Simulation summary

formula & symmetry & functional & result \\
\hline
Ta$_8$Ti$_2$O & C2/m & r2SCAN meta-GGA & magnetic moment 0.00 μB/atom \\
C$_{14}$H$_{15}$NOS & Pc & r2SCAN+rVV10 & average Bader volume of C 10.6 Å³; average Bader volume of H 5.9 Å³; average Bader volume of O 15.7 Å³; average Bader volume of N 15.5 Å³; average Bader volume of S 27.6 Å³ \\
vertical CdPSe$_3$/arsenene heterostructure of monolayers & - & HSE06 with r2SCAN's spin-orbit shift & calculated band gap E$_g$ of arsenene 2.117 eV; calculated band gap E$_g$ of CdPSe$_3$ 2.368 eV \\
AgFe$_4$Hf & F$\bar{4}$3m & HSE06 hybrid DFT & mean density of states in a window of roughly ±0.2 eV centred on E$_F$ 0.454 states/eV per atom; degree of spin polarisation around E$_F$ -0.92 %; Hill-averaged shear modulus G$_H$ 73.43 GPa; Hill-averaged Young's modulus 184.1 GPa; elastic tensor component C$_{11}$ 207.1 GPa; elastic tensor component C$_{12}$ 83.09 GPa \\
AgLaOTe & P4/nmm & GW (G0W0@r2SCAN) & calculated E$_g$ 2.63 eV \\
BaLa4Si3O13 & P-6 & Boltzmann equation in r2SCAN & wave-like tunneling fraction of the lattice thermal conductivity at room temperature from the Boltzmann transport equation with r2SCAN 24.09 %; lattice thermal conductivity anisotropy ratio κ$_{max}$/κ$_{min}$ at room temperature (BTE, r2SCAN) 1.18; minimum over directions of the lattice thermal conductivity κ$_l$ at room temperature from r2SCAN Boltzmann transport 1.83 W/(m·K); r2SCAN average phonon linewidth-to-frequency ratio at room temperature 3.4 %; average lattice thermal conductivity at room temperature (r2SCAN) 2.05 W/(m·K) \\
SnZnRb$_2$Te$_4$ & I$\bar{4}$2m & r2SCAN meta-GGA & harmonic mean of the directional hole effective masses 0.710 m_0 \\
Sr2MgIn & P4/mmm & r2SCAN meta-GGA & V/N 34.5 Å^3/atom \\